{"compound": "Na3Ca2BiO6", "space_group": "Fddd", "method": "HSE06", "conventional cell volume (96 atoms) [Å³]": 1290, "volume per atom [Å³]": 13.44}
{"compound": "hexagonal La2Ac3Te3", "space_group": "P6_3/mcm, #193", "method": "r2SCAN+rVV10", "conventional cell volume [Å³]": 547.4, "number of formula units Z": 2, "volume per atom [Å³]": 34.21}
{"compound": "rhombohedral CaGeSi", "space_group": "R-3m, #166", "method": "r2SCAN+rVV10", "conventional cell volume (hexagonal axes, 18 atoms) [Å³]": 405.0}
{"compound": "monoclinic Ba2Bi2OSe4", "space_group": "C2/m, #12", "method": "r2SCAN", "conventional cell volume [Å³]": 1063, "number of atoms in the cell": 36, "volume per atom [Å³]": 29.52}
{"compound": "rhombohedral CoAg", "space_group": "R-3m, #166", "method": "PBE", "conventional cell volume (hexagonal axes, Z = 3) [Å³]": 87.41}
{"compound": "cubic Rh2CoGa", "space_group": "Fm-3m, #225", "method": "r2SCAN", "conventional cell volume [Å³]": 209.6, "number of formula units Z": 4, "volume per atom [Å³]": 13.10}
{"compound": "cubic ReO3", "method": "LDA", "conventional cell volume (Z = 1) [Å³]": 52.73}
{"compound": "tetragonal BiOAt", "space_group": "P4/nmm, #129", "method": "r2SCAN+rVV10", "conventional cell volume (6 atoms) [Å³]": 154.3, "volume per atom [Å³]": 25.72}
{"compound": "hexagonal Y3Au5", "space_group": "P-62m, #189", "method": "PET-OMAD-S (machine-learned potential)", "conventional cell volume (Z = 1) [Å³]": 171.1, "volume per atom [Å³]": 21.39}
{"compound": "tetragonal CeAg2Si2", "space_group": "I4/mmm, #139", "method": "r2SCAN", "conventional cell volume [Å³]": 192.7, "number of atoms in the cell": 10}
{"compound": "orthorhombic LaSmO2I2", "space_group": "Pmma, #51", "method": "r2SCAN", "conventional cell volume (12 atoms) [Å³]": 321.0}
{"compound": "Mg2Si", "space_group": "Fm-3m", "method": "optB88-vdW", "conventional cell volume [Å³]": 254.9, "number of formula units Z": 4}